Calculated properties

r²SCAN with HSE06 band edges predicts that a boron vacancy in AgHg₂BS₄ (space group Pmn2₁, #31) (at the chemical potential limit most favorable to the defect) (remark: further charges may be stable) has an E_f(q = +1, EF = E_VBM) of 0.91 eV, an E_f(q = -1, EF = E_VBM) of 2.87 eV, an E_f(q = -2, EF = E_VBM) of 4.88 eV and an E_f(q = -3, EF = E_VBM) of 5.51 eV.
r²SCAN with HSE06 band edges predicts that bromine on the sulfur site in laurite (RuS₂) (at the chemical potential limit most favorable to the defect) (remark: further charges may be stable) has an E_f(q = +1, EF = E_VBM) of 0.65 eV and an E_f(q = 0, EF = E_VBM) of 2.21 eV.
r²SCAN with HSE06 band edges gives a selenium vacancy in Cu₂MgSiTeSe₃ (space group Cm, #8) (2a site, fractional coordinates 0.89, 0, 0.74, growth limit where the defect forms most readily) (remark: further charges may be stable) an E_f(q = +2, EF = E_VBM) of 1.46 eV, an E_f(q = +1, EF = E_VBM) of 2.17 eV and an E_f(q = 0, EF = E_VBM) of 2.09 eV.
r²SCAN with HSE06 band edges predicts that cerium on the gallium site in Ga₄TiO₈ (space group C2/m, #12) (4i site, fractional coordinates 0.24, 0, 0.64, growth regime where this defect forms most readily) (remark: further charges may be stable) has an E_f(q = +1, EF = E_VBM) of -1.06 eV.
r²SCAN with HSE06 band edges predicts that Cd vacancy in CdGaPS (space group R3m) (in the growth that favours it most) (remark: further charges may be stable) has an E_f(q = -2, EF = E_VBM) of 3.83 eV.
r²SCAN+rVV10 with HSE06 band edges predicts that zinc on the magnesium site in zinc-blende MgSe (at the chemical potential limit most favorable to the defect) has an E_f(q = +2, EF = E_VBM) of 0.53 eV, an E_f(q = +1, EF = E_VBM) of -0.04 eV, an E_f(q = 0, EF = E_VBM) of 0.15 eV and an E_f(q = -1, EF = E_VBM) of 4.72 eV.
r²SCAN+rVV10 with HSE06 band edges gives zinc on the tungsten site in 2H-WSe₂ (at the chemical potential limit most favorable to the defect) (remark: further charges may be stable) an E_f(q = +2, EF = E_VBM) of 4.25 eV, an E_f(q = +1, EF = E_VBM) of 3.88 eV, an E_f(q = 0, EF = E_VBM) of 3.92 eV, an E_f(q = -1, EF = E_VBM) of 4.29 eV and an E_f(q = -2, EF = E_VBM) of 5.39 eV.
r²SCAN with HSE06 band edges predicts that N on O's site in Ag3NSeO3 (space group R3c) (in equilibrium with the phases into which the crystal would decompose) has an E_f(q = +1, EF = E_VBM) of 3.24 eV, an E_f(q = 0, EF = E_VBM) of 2.42 eV and an E_f(q = -1, EF = E_VBM) of 3.56 eV.
r²SCAN with HSE06 band edges gives an antimony vacancy in monoclinic NaSbS₂ (space group C2/c, #15) (at the chemical potential limit most favorable to the defect) (remark: further charges may be stable) an E_f(q = +1, EF = E_VBM) of 0.62 eV, an E_f(q = -1, EF = E_VBM) of 1.48 eV and an E_f(q = -3, EF = E_VBM) of 2.18 eV.
r²SCAN with HSE06 band edges predicts that a rhodium-on-mercury antisite defect in HgRh₂Se₄ (space group Fd3̄m, #227) (at the chemical potential limit most favorable to the defect) has an E_f(q = +2, EF = E_VBM) of 0.29 eV, an E_f(q = +1, EF = E_VBM) of 0.49 eV, an E_f(q = 0, EF = E_VBM) of 0.96 eV, an E_f(q = -1, EF = E_VBM) of 1.71 eV and an E_f(q = -2, EF = E_VBM) of 3.08 eV.
r²SCAN+rVV10 with HSE06 band edges predicts that chlorine on the sulfur site in stibnite Sb₂S₃ (space group Pnma, #62) (4c site (0.38, 0.25, 0.56), most favorable growth conditions for this defect) has an E_f(q = +1, EF = E_VBM) of -0.82 eV, an E_f(q = 0, EF = E_VBM) of 0.91 eV and an E_f(q = -1, EF = E_VBM) of 2.00 eV.
r²SCAN+rVV10 with HSE06 band edges predicts that a bismuth vacancy in BiSe₂ (space group C2/m, #12) (at the chemical potential limit most favorable to the defect) has an E_f(q = +3, EF = E_VBM) of 0.48 eV, an E_f(q = +1, EF = E_VBM) of 0.33 eV and an E_f(q = -1, EF = E_VBM) of 1.51 eV.
r²SCAN+rVV10 with HSE06 band edges gives Se on Ge's site in K4GeSe4 (space group P-43n) (site 2a at 0 0 0, in the growth that favours it most) (remark: further charges may be stable) an E_f(q = +1, EF = E_VBM) of 0.52 eV, an E_f(q = 0, EF = E_VBM) of 1.19 eV, an E_f(q = -1, EF = E_VBM) of 3.54 eV and an E_f(q = -2, EF = E_VBM) of 6.21 eV.
r²SCAN with HSE06 band edges gives potassium on the barium site in Ba₂InGaO₅ (space group Imma, #74) (at the chemical potential limit most favorable to the defect) (remark: further charges may be stable) an E_f(q = +1, EF = E_VBM) of 2.37 eV, an E_f(q = 0, EF = E_VBM) of 1.42 eV and an E_f(q = -1, EF = E_VBM) of 1.74 eV.
r²SCAN with HSE06 band edges predicts that a native strontium interstitial in SrAl₂O₄ (space group P2₁, #4) (at the chemical potential limit most favorable to the defect) (remark: further charges may be stable) has an E_f(q = +2, EF = E_VBM) of -6.97 eV.
r²SCAN+rVV10 with HSE06 band edges predicts that chromium on the cadmium site in Cd₅TeS₄ (space group I4̄m2, #119) (2a site, fractional coordinates 0, 0, 0, growth limit where the defect forms most readily) has an E_f(q = +2, EF = E_VBM) of 0.81 eV, an E_f(q = +1, EF = E_VBM) of 0.52 eV, an E_f(q = 0, EF = E_VBM) of 0.93 eV and an E_f(q = -1, EF = E_VBM) of 2.70 eV.
r²SCAN with HSE06 band edges gives antimony on the germanium site in Ca₂Ge₇O₁₆ (space group P4̄b2, #117) (8i site, fractional coordinates 0.07, 0.19, 0.49, growth regime where this defect forms most readily) (remark: further charges may be stable) an E_f(q = +1, EF = E_VBM) of -2.21 eV, an E_f(q = 0, EF = E_VBM) of 1.59 eV and an E_f(q = -1, EF = E_VBM) of 5.24 eV.
r²SCAN+rVV10 with HSE06 band edges gives carbon on the antimony site in CdGa₄Sb₄Se (space group R3m, #160) (3a site, fractional coordinates 0, 0, 0.75, growth limit where the defect forms most readily) an E_f(q = 0, EF = E_VBM) of 2.05 eV and an E_f(q = -1, EF = E_VBM) of 2.07 eV.
r²SCAN+rVV10 with HSE06 band edges predicts that lithium on the strontium site in orthorhombic antiperovskite Sr₃SiO (position 8d, fractional coordinates 0.22, 0.03, 0.72, growth limit with the lowest E_form for this defect) has an E_f(q = 0, EF = E_VBM) of 1.01 eV and an E_f(q = -1, EF = E_VBM) of 1.02 eV.
r²SCAN with HSE06 band edges predicts that an interstitial hydrogen atom in monoclinic BiScO₃ (at the chemical potential limit most favorable to the defect) has an E_f(q = +1, EF = E_VBM) of -1.54 eV and an E_f(q = -1, EF = E_VBM) of 4.71 eV.
r²SCAN with HSE06 band edges gives fluorine on the sulfur site in Cu₂ZnSiTeS₃ (space group Cm, #8) (2a site, fractional coordinates 0.86, 0, 0.71, growth limit where the defect forms most readily) an E_f(q = +1, EF = E_VBM) of 0.70 eV and an E_f(q = -1, EF = E_VBM) of 2.99 eV.
r²SCAN with HSE06 band edges predicts that fluorine on the oxygen site in Bi₂SiO₅ (space group Cmc2₁, #36) (8b lattice site, (x, y, z) = (0.25, 0.49, 0.22), growth limit where this defect forms most easily) has an E_f(q = +1, EF = E_VBM) of -1.97 eV, an E_f(q = 0, EF = E_VBM) of 1.62 eV and an E_f(q = -1, EF = E_VBM) of 5.32 eV.
r²SCAN with HSE06 band edges gives an oxygen vacancy in monoclinic Ba₂MgSi₂O₇ (8f position, fractional coordinates 0.2, 0.16, 0.77, synthesis conditions most favouring the defect) (remark: further charges may be stable) an E_f(q = -1, EF = E_VBM) of 7.54 eV and an E_f(q = -2, EF = E_VBM) of 14.29 eV.
r²SCAN+rVV10 with HSE06 band edges gives a sulfur vacancy in Cd₃SeS₂ (space group Fdd2, #43) (8a site, fractional coordinates 0, 0, 0.13, growth limit where the defect forms most readily) (remark: further charges may be stable) an E_f(q = +2, EF = E_VBM) of -0.67 eV, an E_f(q = +1, EF = E_VBM) of 0.86 eV and an E_f(q = 0, EF = E_VBM) of 1.29 eV.